First-principles data

formula & symmetry & functional & result \\
\hline
WMoB & Fmmm, orthorhombic & r2SCAN & Im ε_inter at ħω = 3 eV 19; Im ε_inter at ħω = 5 eV 15 \\
YMg3Cu8 & R3m, rhombohedral & r2SCAN & Im ε_inter at ħω = 3 eV 9.4; Im ε_inter at ħω = 5 eV 5.0 \\
NbMnCo4 & F-43m & r2SCAN & Im ε_inter at ħω = 3 eV 22; Im ε_inter at ħω = 5 eV 9.2 \\
MgAl5 & P-6m2, hexagonal & r2SCAN & Im ε_inter at ħω = 0.5 eV 256; Im ε_inter at ħω = 0.75 eV 129; Im ε_inter at ħω = 1 eV 87; Im ε_inter at ħω = 1.25 eV 73; Im ε_inter at ħω = 1.5 eV 35; Im ε_inter at ħω = 2 eV 16 \\
LaYCuSi3 & Fmmm, orthorhombic & r2SCAN & Im ε_inter at ħω = 0.5 eV 50; Im ε_inter at ħω = 0.75 eV 19; Im ε_inter at ħω = 1 eV 19; Im ε_inter at ħω = 1.25 eV 22; Im ε_inter at ħω = 1.5 eV 23; Im ε_inter at ħω = 2 eV 20 \\
CrRu3Ga2 & P4/mmm, tetragonal & r2SCAN & Im ε_inter at ħω = 0.5 eV 59; Im ε_inter at ħω = 0.75 eV 32; Im ε_inter at ħω = 1 eV 28; Im ε_inter at ħω = 1.25 eV 26; Im ε_inter at ħω = 1.5 eV 30; Im ε_inter at ħω = 2 eV 26 \\
C15 CaNi2 & Fd-3m, cubic & r2SCAN & Im ε_inter at ħω = 0.5 eV 59; Im ε_inter at ħω = 0.75 eV 55; Im ε_inter at ħω = 1 eV 47; Im ε_inter at ħω = 1.25 eV 30; Im ε_inter at ħω = 1.5 eV 25; Im ε_inter at ħω = 2 eV 16 \\
La2PdAl3 & P6_3/mmc, hexagonal & r2SCAN & Im ε_inter at ħω = 0.5 eV 67; Im ε_inter at ħω = 0.75 eV 50; Im ε_inter at ħω = 1 eV 39; Im ε_inter at ħω = 1.25 eV 35; Im ε_inter at ħω = 1.5 eV 27; Im ε_inter at ħω = 2 eV 25 \\
Sr3In7Ga2 & Cmmm, orthorhombic & r2SCAN & Im ε_inter at ħω = 3 eV 13; Im ε_inter at ħω = 5 eV 3.8 \\
Fe7Al4Ge6 & Im-3m, cubic & r2SCAN & Im ε_inter at ħω = 0.5 eV 43; Im ε_inter at ħω = 0.75 eV 25; Im ε_inter at ħω = 1 eV 31; Im ε_inter at ħω = 1.25 eV 28; Im ε_inter at ħω = 1.5 eV 26; Im ε_inter at ħω = 2 eV 26 \\
La4IrNSe2 & P2/m, monoclinic & r2SCAN+rVV10 & Im ε_inter at ħω = 3 eV 10; Im ε_inter at ħω = 5 eV 9.6 \\
MgPtSi & Pnma, orthorhombic & r2SCAN & Im ε_inter at ħω = 3 eV 8.2; Im ε_inter at ħω = 5 eV 8.0 \\
Zr6MoRh & I4/mmm & r2SCAN & Im ε_inter at ħω = 3 eV 18; Im ε_inter at ħω = 5 eV 9.8 \\
BaPd3In & Imma, orthorhombic & r2SCAN & Im ε_inter at ħω = 3 eV 9.4; Im ε_inter at ħω = 5 eV 3.8 \\
La2FeAgC & P4/mmm & r2SCAN & Im ε_inter at ħω = 3 eV 8.0; Im ε_inter at ħω = 5 eV 6.5 \\
AgAuSn2 & P2_1/m, monoclinic & r2SCAN & Im ε_inter at ħω = 3 eV 11; Im ε_inter at ħω = 5 eV 4.3 \\
Pd2Pt3Ga8 & Cmmm, orthorhombic & r2SCAN & Im ε_inter at ħω = 0.5 eV 78; Im ε_inter at ħω = 0.75 eV 55; Im ε_inter at ħω = 1 eV 45; Im ε_inter at ħω = 1.25 eV 30; Im ε_inter at ħω = 1.5 eV 22; Im ε_inter at ħω = 2 eV 15 \\
Tb3Zn11 & Immm & r2SCAN & Im ε_inter at ħω = 0.5 eV 79; Im ε_inter at ħω = 0.75 eV 44; Im ε_inter at ħω = 1 eV 33; Im ε_inter at ħω = 1.25 eV 35; Im ε_inter at ħω = 1.5 eV 32; Im ε_inter at ħω = 2 eV 20 \\
Pt2InTe3 & P-3m1, trigonal & r2SCAN+rVV10 & Im ε_inter at ħω = 3 eV 14; Im ε_inter at ħω = 5 eV 6.5 \\
CaCu4Si2 & I4/mcm, tetragonal & r2SCAN & Im ε_inter at ħω = 3 eV 16; Im ε_inter at ħω = 5 eV 5.8 \\
Pd9Ga2Sb & P4/mmm & r2SCAN & Im ε_inter at ħω = 0.5 eV 37; Im ε_inter at ħω = 0.75 eV 41; Im ε_inter at ħω = 1 eV 38; Im ε_inter at ħω = 1.25 eV 42; Im ε_inter at ħω = 1.5 eV 49; Im ε_inter at ħω = 2 eV 30 \\
RhAl8 & I4/mmm & r2SCAN & Im ε_inter at ħω = 3 eV 17; Im ε_inter at ħω = 5 eV 5.9 \\
Cu6MgS6 & R-3m & r2SCAN & Im ε_inter at ħω = 0.5 eV 21; Im ε_inter at ħω = 0.75 eV 6.2; Im ε_inter at ħω = 1 eV 3.4; Im ε_inter at ħω = 1.25 eV 2.4; Im ε_inter at ħω = 1.5 eV 0.90; Im ε_inter at ħω = 2 eV 1.8 \\
AgGeTeS & Cm, monoclinic & r2SCAN+rVV10 & Im ε_inter at ħω = 3 eV 8.0; Im ε_inter at ħω = 5 eV 8.6 \\
Ru2TiGe & P4/mmm, tetragonal & r2SCAN & Im ε_inter at ħω = 0.5 eV 3.5; Im ε_inter at ħω = 0.75 eV 11; Im ε_inter at ħω = 1 eV 28; Im ε_inter at ħω = 1.25 eV 24; Im ε_inter at ħω = 1.5 eV 22; Im ε_inter at ħω = 2 eV 23 \\
ScAu3Al7 & R-3c & r2SCAN & Im ε_inter at ħω = 0.5 eV 19; Im ε_inter at ħω = 0.75 eV 23; Im ε_inter at ħω = 1 eV 31; Im ε_inter at ħω = 1.25 eV 29; Im ε_inter at ħω = 1.5 eV 29; Im ε_inter at ħω = 2 eV 27 \\
Mg6Au5 & Immm, orthorhombic & r2SCAN & Im ε_inter at ħω = 0.5 eV 111; Im ε_inter at ħω = 0.75 eV 80; Im ε_inter at ħω = 1 eV 48; Im ε_inter at ħω = 1.25 eV 33; Im ε_inter at ħω = 1.5 eV 24; Im ε_inter at ħω = 2 eV 14 \\
La8SnBi3Te4 & R-3m & r2SCAN+rVV10 & Im ε_inter at ħω = 0.5 eV 1.2; Im ε_inter at ħω = 0.75 eV 0.57; Im ε_inter at ħω = 1 eV 0.72; Im ε_inter at ħω = 1.25 eV 3.5; Im ε_inter at ħω = 1.5 eV 5.9; Im ε_inter at ħω = 2 eV 7.7 \\
NbRh2Pd2 & Cmcm & r2SCAN & Im ε_inter at ħω = 0.5 eV 106; Im ε_inter at ħω = 0.75 eV 65; Im ε_inter at ħω = 1 eV 67; Im ε_inter at ħω = 1.25 eV 50; Im ε_inter at ħω = 1.5 eV 40; Im ε_inter at ħω = 2 eV 37 \\
Pt2ZnIn & I4/mmm, tetragonal & r2SCAN & Im ε_inter at ħω = 3 eV 13; Im ε_inter at ħω = 5 eV 7.7 \\
ZrNbAl4 & F-43m, cubic & r2SCAN & Im ε_inter at ħω = 3 eV 21; Im ε_inter at ħω = 5 eV 12 \\
Pd2Pt2Au3 & C2/m, monoclinic & r2SCAN & Im ε_inter at ħω = 3 eV 10; Im ε_inter at ħω = 5 eV 4.8 \\